Computed values

r2SCAN+rVV10 gives InPSe2S2 (P1) (at a temperature of 300 K) a frequency ω at which the normalized cumulative κ$_L$ of 100 nm grains reaches 50% of 39 cm^-1 and a frequency ω at which the normalized cumulative κ$_L$ of 100 nm grains reaches 90% of 60 cm^-1.

r2SCAN+U predicts that alpha-iron(III) fluoride (600 K) has a frequency ω at which the normalized cumulative κ$_L$ of 100 nm grains reaches 50% of 93 cm^-1 and a frequency ω at which the normalized cumulative κ$_L$ of 100 nm grains reaches 90% of 342 cm^-1.

r2SCAN+rVV10 gives rhombohedral SrAl$_2$Sb$_2$ (No. 166) (600 K) a frequency ω at which the normalized cumulative κ$_L$ of 100 nm grains reaches 50% of 69 cm^-1 and a frequency ω at which the normalized cumulative κ$_L$ of 100 nm grains reaches 90% of 108 cm^-1.

r2SCAN+rVV10 gives MnP2S6 (C2) (at 600 K) a frequency ω at which the normalized cumulative κ$_L$ of 100 nm grains reaches 50% of 67 cm^-1 and a frequency ω at which the normalized cumulative κ$_L$ of 100 nm grains reaches 90% of 133 cm^-1.

r2SCAN+rVV10 gives hexagonal SrIn$_2$As$_2$ (No. 194) (600 K) a frequency ω at which the normalized cumulative κ$_L$ of 100 nm grains reaches 50% of 57 cm^-1 and a frequency ω at which the normalized cumulative κ$_L$ of 100 nm grains reaches 90% of 120 cm^-1.

r²SCAN predicts that Al4SnS7 (Pc) (at 600 K) has a frequency ω at which the normalized cumulative κ$_L$ of 100 nm grains reaches 50% of 37 cm^-1 and a frequency ω at which the normalized cumulative κ$_L$ of 100 nm grains reaches 90% of 293 cm^-1.

r²SCAN predicts that Si3As4 (P-43m) (at 600 K) has a frequency ω at which the normalized cumulative κ$_L$ of 100 nm grains reaches 50% of 81 cm^-1 and a frequency ω at which the normalized cumulative κ$_L$ of 100 nm grains reaches 90% of 166 cm^-1.

r2SCAN+rVV10 gives orthorhombic Cs$_2$Ni$_3$Se$_4$ (No. 69) (300 K) a frequency ω at which the normalized cumulative κ$_L$ of 100 nm grains reaches 50% of 45 cm^-1 and a frequency ω at which the normalized cumulative κ$_L$ of 100 nm grains reaches 90% of 127 cm^-1.